DFT results

- hexagonal Zn$_3$Cu$_2$PtHf$_3$ in #189: r2SCAN energy above hull (E$_{hull}$) 55 meV atom⁻¹, cohesive energy (E$_{coh}$) 4.53 eV per atom, Fermi-level density of states 0.64 per eV per atom, unenhanced Sommerfeld coefficient γ 13.59 mJ/(mol K²), ρ$_{calc}$ 12.01 g/cc, energy of formation including the spin-orbit interaction -0.419 eV per atom
- TaFeSi in P21/m: r2SCAN energy above hull (E$_{hull}$) 13 meV atom⁻¹, cohesive energy (E$_{coh}$) 6.28 eV per atom, Fermi-level density of states 0.51 per eV per atom, unenhanced Sommerfeld coefficient γ 3.60 mJ/(mol K²), ρ$_{calc}$ 10.78 g/cc, energy of formation including the spin-orbit interaction -0.515 eV per atom
- orthorhombic AlGa$_2$Sc$_3$ in #65: r2SCAN energy above hull (E$_{hull}$) 57 meV atom⁻¹, cohesive energy (E$_{coh}$) 4.13 eV per atom, Fermi-level density of states 0.39 per eV per atom, unenhanced Sommerfeld coefficient γ 5.58 mJ/(mol K²), ρ$_{calc}$ 4.43 g/cc
- monoclinic Ag$_2$CuPd$_2$ in #15: r2SCAN energy above hull (E$_{hull}$) 62 meV atom⁻¹, cohesive energy (E$_{coh}$) 3.60 eV per atom, Fermi-level density of states 0.31 per eV per atom, unenhanced Sommerfeld coefficient γ 3.65 mJ/(mol K²), ρ$_{calc}$ 10.74 g/cc
- triclinic Mg$_2$Sc$_{13}$ in #2: r2SCAN energy above hull (E$_{hull}$) 66 meV atom⁻¹, cohesive energy (E$_{coh}$) 3.66 eV per atom, Fermi-level density of states 1.10 per eV per atom, unenhanced Sommerfeld coefficient γ 39.0 mJ/(mol K²), ρ$_{calc}$ 2.84 g/cc
- Ag in Fm-3m: r2SCAN energy above hull (E$_{hull}$) 0.0 meV atom⁻¹, cohesive energy (E$_{coh}$) 2.87 eV per atom, Fermi-level density of states 0.26 per eV per atom, unenhanced Sommerfeld coefficient γ 0.61 mJ/(mol K²), ρ$_{calc}$ 10.36 g/cc; vs observed: cohesive energy 68 kcal/mol (at 0 K), Sommerfeld coefficient 0.646 mJ/(mol K²) (low-temperature specific heat), density 10490 kg/m³ (>99% pure)
- Pd8InBi2 in Immm: r2SCAN energy above hull (E$_{hull}$) 25 meV atom⁻¹, cohesive energy (E$_{coh}$) 3.94 eV per atom, Fermi-level density of states 0.33 per eV per atom, unenhanced Sommerfeld coefficient γ 8.6 mJ/(mol K²), ρ$_{calc}$ 11.8 g/cc, energy of formation including the spin-orbit interaction -0.295 eV per atom
- trigonal RhBiCaO$_6$ in #163: r2SCAN energy above hull (E$_{hull}$) 73 meV atom⁻¹, cohesive energy (E$_{coh}$) 4.37 eV per atom, Fermi-level density of states 0.23 per eV per atom, unenhanced Sommerfeld coefficient γ 4.86 mJ/(mol K²), ρ$_{calc}$ 6.06 g/cc, energy of formation including the spin-orbit interaction -1.334 eV per atom